r2SCAN gives YZn3 (Pnma) a volume of the conventional unit cell (Z = 4) of 289.3 Å³.
SevenNet-0 (machine-learned potential) gives layered perovskite KLaTiO4 a volume of the conventional unit cell (14 atoms) of 204.1 Å³.
LAK gives cubic TaW2Ru (F-43m, no. 216) a volume of the conventional unit cell of 260.1 Å³, a number of formula units Z of 4 and a volume per atom of 16.26 Å³.
r2SCAN gives tetragonal Mg2GeO4 (I-42d, no. 122) a volume of the conventional unit cell of 338.1 Å³ and a number of formula units Z of 4.
MACE-MPA-0 (machine-learned potential) gives trigonal Ge3P4 (P31c, no. 159) a volume of the conventional unit cell (28 atoms) of 620.8 Å³.
PET-MAD (a learned potential that was trained on r2SCAN), at its own relaxed structure and not DFT's predicts that monoclinic Ca3WO6 (P21/c, no. 14) has a volume of the conventional unit cell of 256.6 Å³ and a number of formula units Z of 2.
r2SCAN gives orthorhombic SrLaRh (Cmcm, no. 63) a volume of the conventional unit cell of 395.4 Å³ and a number of formula units Z of 4.
MS1 predicts that tetragonal BiGaO2S (P4mm, no. 99) has a volume of the conventional unit cell (Z = 1) of 81.62 Å³.